Formula & Space group & Functional & Remark & Result \\
\hline
Zn3AuPdNiZr3 & P-6, #174 & r2SCAN & - & volume of the conventional unit cell 152.5 Å³; number of formula units Z 1 \\
K2AgSbO4 & I-4 & r2SCAN & - & volume of the conventional unit cell (Z = 2) 291.2 Å³ \\
NiRuSi4 & R-3m, #166 & PBEsol & - & volume of the conventional unit cell (hexagonal axes, 18 atoms) 250.3 Å³ \\
TaSbO5 & Pm, #6 & SevenNet-l3i5 (machine-learned potential) & doubtful & volume of the conventional unit cell 98.97 Å³; number of atoms in the cell 7 \\
Sr2ZnAl3 & Cm & r2SCAN & - & volume of the conventional unit cell (12 atoms) 295.8 Å³ \\
PbRh & P6/mmm, #191 & B3LYP & - & volume of the conventional unit cell 131.7 Å³; number of atoms in the cell 6; volume per atom 21.95 Å³ \\
LaRh2B2C & I4/mmm & PET-MAD-S 1.6 (machine-learned potential) & - & volume of the conventional unit cell (Z = 2) 154.1 Å³ \\
C15 Pd2Ca & Fd-3m, #227 & PBEsol & - & volume of the conventional unit cell (24 atoms) 440.3 Å³; volume per atom 18.35 Å³ \\
Ni3Co3FeMn & Pmmm, #47 & PET-OMat-S (machine-learned potential) & - & volume of the conventional unit cell (8 atoms) 88.72 Å³ \\
Ti2GeO6 & C2, #5 & MACE-MPA-0 (machine-learned potential) & - & volume of the conventional unit cell (18 atoms) 327.3 Å³; volume per atom 18.18 Å³ \\
WHfN2 & P-6, #174 & r2SCAN & - & volume of the conventional unit cell (Z = 3) 138.1 Å³ \\
Pb2ScPS6 & Fm-3m, #225 & PET-MAD-S 1.6 (machine-learned potential) & - & volume of the conventional unit cell 849.2 Å³; number of formula units Z 4 \\
ThPS & P4/nmm & r2SCAN & - & volume of the conventional unit cell 129.7 Å³; number of formula units Z 2 \\
TaMo3 & P4/mmm & r2SCAN & - & volume of the conventional unit cell 64.60 Å³; number of atoms in the cell 4 \\
AuPd2 & Immm, #71 & PET-OMat-S (machine-learned potential) & - & volume of the conventional unit cell (Z = 2) 96.90 Å³ \\
diboron trioxide-I & - & r2SCAN+U & - & volume of the conventional unit cell 137.4 Å³; number of formula units Z 3; volume per atom 9.160 Å³ \\
rhombohedral germanium(II) selenide & R3m, #160 & PBEsol & - & volume of the conventional unit cell (hexagonal axes) 131.5 Å³; number of atoms in the cell 6 \\
rubidium germanium trichloride (RbGeCl3) & P213, #198 & r2SCAN & - & volume of the conventional unit cell (20 atoms) 706.8 Å³ \\
AlY2LaO6 & P3m1, #156 & r2SCAN & - & volume of the conventional unit cell (Z = 1) 131.0 Å³ \\
disodium disulfide (NaS) & P-6m2, #187 & LDA & - & volume of the conventional unit cell (4 atoms) 83.67 Å³; volume per atom 20.92 Å³ \\
GaInSe2 & P3m1, #156 & PBE+D3(BJ) & - & volume of the conventional unit cell (8 atoms) 214.2 Å³; volume per atom 26.78 Å³ \\
TaSiC2 & P3m1, #156 & SevenNet-l3i5 (machine-learned potential) & - & volume of the conventional unit cell 197.3 Å³; number of atoms in the cell 16 \\
GaCuLaSrO5 & Cc, #9 & r2SCAN+U & - & volume of the conventional unit cell 491.0 Å³; number of atoms in the cell 36 \\
Ru4SrBaP4 & Cmmm, #65 & MS-B86bl & - & volume of the conventional unit cell 387.1 Å³; number of formula units Z 2 \\